{"compound": "Cs2KYCl6 (cesium potassium yttrium chloride)", "space_group": "#225", "method": "r2SCAN", "volume of the conventional unit cell [Å³]": 1400, "number of formula units Z": 4}
{"compound": "Rb2NaAu3Sb2 (rubidium sodium gold antimonide)", "space_group": "#166", "method": "r²SCAN+rVV10", "unit cell volume (hexagonal axes, Z = 3) [Å³]": 738.0}
{"compound": "Cs2(O2)(OH)·H2O", "space_group": "#1", "method": "r2SCAN", "cell volume [Å³]": 151.8, "number of formula units Z": 1}
{"compound": "potassium fluoroborate (KBF4)", "space_group": "#230", "method": "r2SCAN", "unit cell volume [Å³]": 2216, "number of atoms in the cell": 144, "volume per atom [Å³]": 15.39}
{"compound": "W2HgAs (tungsten mercury arsenide)", "space_group": "#129", "method": "r²SCAN+rVV10", "volume of the unit cell (Z = 2) [Å³]": 151.6}
{"compound": "MgZnSn2O6 (magnesium zinc tin oxide)", "space_group": "#146", "method": "rigid-ion Morse (force field)", "cell volume V (hexagonal axes) [Å³]": 340.1, "number of formula units Z": 3}
{"compound": "ScCu2AlO4", "space_group": "C2/m", "method": "MACE-MPA-0 (machine-learned potential)", "volume of the conventional unit cell (16 atoms) [Å³]": 186.9}
{"compound": "Sc2CSe", "space_group": "R-3m", "method": "r2SCAN", "unit cell volume (hexagonal axes) [Å³]": 196.0, "number of atoms in the cell": 12}
{"compound": "MgSeSn4Te4", "space_group": "#107", "method": "HSE06", "conventional cell volume (20 atoms) [Å³]": 603.9}
{"compound": "YbAg2", "space_group": "Imma", "method": "r2SCAN", "unit cell volume (12 atoms) [Å³]": 267.1, "volume per atom [Å³]": 22.26}
{"compound": "Na2Cu2ZrS4 (sodium copper zirconium sulfide)", "space_group": "#12", "method": "HSE06", "cell volume V (Z = 2) [Å³]": 336.2}
{"compound": "alpha-Sr3(PO4)2", "space_group": "R-3m", "method": "r²SCAN+D3", "unit cell volume (hexagonal axes) [Å³]": 492.2, "number of atoms in the cell": 39, "volume per atom [Å³]": 12.62}
{"compound": "aluminum antimonide (AlSb)", "space_group": "#216", "method": "r2SCAN", "volume of the unit cell (8 atoms) [Å³]": 236.5}
{"compound": "O6Se2Zr", "space_group": "#164", "method": "HSE06+D3", "remark": "doubtful: it relaxed to a cell whose proportions differ from the given one's by over 8%", "volume of the conventional unit cell (9 atoms) [Å³]": 154.1, "volume per atom [Å³]": 17.12}
{"compound": "TlCu3O2 (thallium copper oxide)", "space_group": "#166", "method": "r²SCAN+U+rVV10", "unit cell volume (hexagonal axes) [Å³]": 587.5, "number of atoms in the cell": 36}
{"compound": "Ba2BN2H", "space_group": "Pnma", "method": "r2SCAN", "unit cell volume (Z = 4) [Å³]": 470.6}
{"compound": "Ti3SnO8 (titanium tin oxide)", "space_group": "#113", "method": "r2SCAN", "cell volume V (Z = 2) [Å³]": 259.9, "volume per atom [Å³]": 10.83}
{"compound": "CSi7", "space_group": "#115", "method": "PBEsol", "conventional cell volume [Å³]": 139.3, "number of atoms in the cell": 8}
{"compound": "Mg2BN2Cl", "space_group": "P-6m2", "method": "HSE06", "cell volume V (6 atoms) [Å³]": 80.64}
{"compound": "Sb2O3", "space_group": "Fd-3m", "method": "PBEsol", "cell volume [Å³]": 1354, "number of atoms in the cell": 80}
{"compound": "CdCu2Se4Si", "space_group": "#121", "method": "rSCAN", "cell volume (16 atoms) [Å³]": 358.1}
{"compound": "Cs2Pd3Pb4 intermetallic", "space_group": "#166", "method": "r2SCAN", "unit cell volume (hexagonal axes, 27 atoms) [Å³]": 938.5, "volume per atom [Å³]": 34.76}
{"compound": "ZrTa7C4", "space_group": "P3m1", "method": "HSE06", "volume of the conventional unit cell (Z = 1) [Å³]": 168.9, "volume per atom [Å³]": 14.07}
{"compound": "orthopyroxene magnesium metagermanate", "method": "r2SCAN", "cell volume (Z = 16) [Å³]": 901.6, "volume per atom [Å³]": 11.27}
{"compound": "SrZn4Pd intermetallic", "space_group": "#187", "method": "HSE06", "volume of the conventional unit cell [Å³]": 114.2, "number of atoms in the cell": 6}
{"compound": "Cu2Se3 (copper selenide)", "space_group": "#63", "method": "rev-vdW-DF2", "volume of the conventional unit cell (Z = 4) [Å³]": 421.5, "volume per atom [Å³]": 21.08}
{"compound": "K3MnCrO8", "space_group": "R3m", "method": "r2SCAN", "unit-cell volume (hexagonal axes, 39 atoms) [Å³]": 606.8}
{"compound": "SrSn2Se3 (strontium tin selenide)", "space_group": "#164", "method": "r²SCAN+rVV10", "cell volume V [Å³]": 170.3, "number of atoms in the cell": 6, "volume per atom [Å³]": 28.38}
{"compound": "Pt5Al3 intermetallic", "space_group": "#65", "method": "r2SCAN", "unit-cell volume [Å³]": 232.9, "number of formula units Z": 2, "volume per atom [Å³]": 14.56}
{"compound": "chalcopyrite MgSiAs2", "space_group": "I-42d", "method": "r2SCAN", "unit cell volume (16 atoms) [Å³]": 374.2}
{"compound": "MnFeCo3Ni3", "space_group": "P4mm", "method": "PBEsol", "unit cell volume (8 atoms) [Å³]": 84.44}
{"compound": "Zr3TiC2 (zirconium titanium carbide)", "space_group": "#160", "method": "r2SCAN", "volume of the unit cell (hexagonal axes) [Å³]": 292.9, "number of formula units Z": 3}